{"formula": "rock-salt MgS", "sg": "#225", "xc": "MACE-MPA-0 (machine-learned potential)", "cell volume V (8 atoms) [Å³]": 141.8, "volume per atom [Å³]": 17.73}
{"formula": "hexagonal B15 Mo4 Ti1", "sg": "#187", "xc": "GGA-PBE", "conventional cell volume [Å³]": 170.4, "number of formula units Z": 1}
{"formula": "triclinic C1 F7 N1 O1", "sg": "#1", "xc": "r2SCAN+rVV10", "unit cell volume (Z = 1) [Å³]": 121.0}
{"formula": "trigonal C4 Si3 Sn1", "sg": "#156", "xc": "GGA-PBE", "cell volume [Å³]": 95.32, "number of formula units Z": 1}
{"formula": "tetragonal K1 O2 V1", "sg": "#122", "xc": "GGA-PBE", "unit-cell volume [Å³]": 257.4, "number of formula units Z": 4}
{"formula": "Eu2CdBi2", "sg": "Cmc21", "xc": "HSE", "remark": "doubtful: it relaxed to a cell whose proportions differ from the given one's by over 8%", "cell volume V [Å³]": 694.3, "number of formula units Z": 4}
{"formula": "orthorhombic La3 O6 V1", "sg": "#36", "xc": "r2SCAN+U", "cell volume [Å³]": 640.4, "number of atoms in the cell": 40}
{"formula": "Rb2AgYF6", "sg": "Fm-3m", "xc": "SCAN+rVV10", "volume of the unit cell (40 atoms) [Å³]": 736.2}
{"formula": "tetragonal Bi4 Ge1 Hg2 Sn1", "sg": "#82", "xc": "HSE", "unit cell volume [Å³]": 585.7, "number of formula units Z": 2, "volume per atom [Å³]": 36.61}
{"formula": "PdIn", "sg": "Pnma", "xc": "r²SCAN", "unit cell volume (8 atoms) [Å³]": 146.0}
{"formula": "cubic CaMnO3", "xc": "optB88-vdW", "remark": "not the ground state", "unit-cell volume [Å³]": 52.80, "number of atoms in the cell": 5}
{"formula": "orthorhombic Al2 Pd1 Y1", "sg": "#63", "xc": "r²SCAN", "volume of the unit cell (16 atoms) [Å³]": 304.3, "volume per atom [Å³]": 19.02}
{"formula": "orthorhombic Hf1 O4 Si1", "sg": "#46", "xc": "r²SCAN", "cell volume [Å³]": 596.6, "number of atoms in the cell": 24}
{"formula": "trigonal Ga4 Ge1 Te7", "sg": "#164", "xc": "rev-vdW-DF2", "unit cell volume [Å³]": 323.2, "number of atoms in the cell": 12}
{"formula": "Pd2Al", "sg": "Pnma", "xc": "PBE0", "volume of the conventional unit cell [Å³]": 172.2, "number of atoms in the cell": 12}
{"formula": "α-WB", "xc": "r²SCAN", "unit cell volume [Å³]": 165.9, "number of atoms in the cell": 16, "volume per atom [Å³]": 10.37}
{"formula": "TlSrSmBr6", "sg": "P-31c", "xc": "r2SCAN+rVV10", "unit cell volume [Å³]": 681.1, "number of formula units Z": 2}
{"formula": "orthorhombic B4 Nb3", "sg": "#71", "xc": "DFT-LDA", "unit cell volume (14 atoms) [Å³]": 141.9, "volume per atom [Å³]": 10.14}
{"formula": "orthorhombic Mn5 Pr2 Si4", "sg": "#69", "xc": "GGA-PBE", "conventional cell volume [Å³]": 726.0, "number of formula units Z": 4}
{"formula": "tetragonal Cd1 Mg1 Te4 Zn2", "sg": "#82", "xc": "r²SCAN", "unit-cell volume [Å³]": 502.2, "number of atoms in the cell": 16}
{"formula": "monoclinic In1 Sb1 Se3", "sg": "#8", "xc": "rVV10", "unit cell volume (Z = 2) [Å³]": 273.4}
{"formula": "monoclinic In3 Li5 O4", "sg": "#12", "xc": "GGA-PBEsol", "unit cell volume (24 atoms) [Å³]": 349.8, "volume per atom [Å³]": 14.58}
{"formula": "cubic GaAs", "xc": "DFT-LDA", "conventional cell volume [Å³]": 177.7, "number of atoms in the cell": 8, "volume per atom [Å³]": 22.21}
{"formula": "tetragonal Ni1 Pt1 Si2", "sg": "#99", "xc": "GGA-PBE", "volume of the conventional unit cell (4 atoms) [Å³]": 53.58, "volume per atom [Å³]": 13.40}